Simulation summary

At the r2SCAN and r2SCAN+rVV10 level, ZnIn2TeS3 [P1] (remark: signs depend on the cell's orientation) shows a Pockels coefficient (r62) of -1.25 pm/V, a Pockels coefficient (r21) of -1.11 pm/V, a Pockels coefficient (r32) of -1.02 pm/V, a Pockels coefficient (r61) of -0.65 pm/V, a Pockels coefficient (r23) of -0.50 pm/V and a Pockels coefficient (r13) of -0.44 pm/V. At the r2SCAN and r2SCAN+rVV10 level, AgAlTeSe [I212121] (remark: signs depend on the cell's orientation) shows a Pockels coefficient (r41) of -2.89 pm/V, a Pockels coefficient (r52) of -2.44 pm/V and a Pockels coefficient (r63) of -2.35 pm/V. According to r2SCAN, LiCdPO4 [Pna21] (remark: signs depend on the cell's orientation) has a Pockels coefficient (r23) of -1.31 pm/V, a Pockels coefficient (r13) of -0.66 pm/V, a Pockels coefficient (r42) of -0.30 pm/V, a Pockels coefficient (r33) of -0.26 pm/V and a Pockels coefficient (r51) of -0.16 pm/V. According to r2SCAN, CsNa3P4O12·4H2O [Imm2] (remark: signs depend on the cell's orientation) has a Pockels coefficient (r13) of -1.58 pm/V, a Pockels coefficient (r42) of 1.11 pm/V, a Pockels coefficient (r51) of -0.91 pm/V, a Pockels coefficient (r23) of 0.61 pm/V and a Pockels coefficient (r33) of -0.50 pm/V. According to r2SCAN, LiGaS2 [Pna21] (remark: signs depend on the cell's orientation) has a Pockels coefficient (r33) of -1.38 pm/V, a Pockels coefficient (r23) of 0.72 pm/V, a Pockels coefficient (r51) of 0.71 pm/V, a Pockels coefficient (r13) of 0.71 pm/V and a Pockels coefficient (r42) of 0.69 pm/V. According to r2SCAN, Ga4AsP3 [P-43m] (remark: signs depend on the cell's orientation) has a Pockels coefficient (r41) of 1.56 pm/V. At the r2SCAN and r2SCAN+rVV10 level, MgCdZn2Se4 [I-42m] (remark: signs depend on the cell's orientation) shows a Pockels coefficient (r63) of -2.38 pm/V and a Pockels coefficient (r41) of -2.17 pm/V. According to r2SCAN and r2SCAN+rVV10, ZnGa2TeSe3 [P1] (remark: signs depend on the cell's orientation) has a Pockels coefficient (r42) of 0.74 pm/V, a Pockels coefficient (r31) of 0.58 pm/V, a Pockels coefficient (r51) of -0.51 pm/V, a Pockels coefficient (r32) of -0.45 pm/V, a Pockels coefficient (r43) of -0.41 pm/V and a Pockels coefficient (r33) of 0.31 pm/V. At the r2SCAN level, Ba2In2O5 [Pmm2] (remark: signs depend on the cell's orientation) shows a Pockels coefficient (r23) of 3.95 pm/V, a Pockels coefficient (r42) of 2.18 pm/V, a Pockels coefficient (r33) of -1.71 pm/V, a Pockels coefficient (r13) of -1.69 pm/V and a Pockels coefficient (r51) of -0.11 pm/V. At the r2SCAN level, gamma-P3N5 (remark: signs depend on the cell's orientation) shows a Pockels coefficient (r33) of 2.10 pm/V, a Pockels coefficient (r23) of 1.90 pm/V, a Pockels coefficient (r42) of 1.74 pm/V, a Pockels coefficient (r51) of -0.58 pm/V and a Pockels coefficient (r13) of 0.54 pm/V. At the r2SCAN level, Cu3VTe2S2 [Cmm2] (remark: signs depend on the cell's orientation) shows a Pockels coefficient (r33) of 1.37 pm/V, a Pockels coefficient (r51) of -1.23 pm/V, a Pockels coefficient (r42) of -0.27 pm/V, a Pockels coefficient (r13) of -0.13 pm/V and a Pockels coefficient (r23) of -0.04 pm/V. According to r2SCAN and r2SCAN+rVV10, ZnInGaTe3S [P1] (remark: signs depend on the cell's orientation) has a Pockels coefficient (r32) of -0.75 pm/V, a Pockels coefficient (r62) of 0.68 pm/V, a Pockels coefficient (r43) of -0.63 pm/V, a Pockels coefficient (r11) of -0.40 pm/V, a Pockels coefficient (r51) of 0.36 pm/V and a Pockels coefficient (r31) of -0.35 pm/V. At the r2SCAN and r2SCAN+rVV10 level, MgCd4Se5 [R3m] (remark: signs depend on the cell's orientation) shows a Pockels coefficient (r33) of 3.30 pm/V, a Pockels coefficient (r22) of -2.91 pm/V, a Pockels coefficient (r13) of -1.95 pm/V and a Pockels coefficient (r51) of -1.91 pm/V. According to r2SCAN, Rb6Si10O23 [Amm2] (remark: signs depend on the cell's orientation) has a Pockels coefficient (r42) of 1.64 pm/V, a Pockels coefficient (r33) of -1.40 pm/V, a Pockels coefficient (r23) of 1.21 pm/V, a Pockels coefficient (r51) of -0.30 pm/V and a Pockels coefficient (r13) of -0.17 pm/V.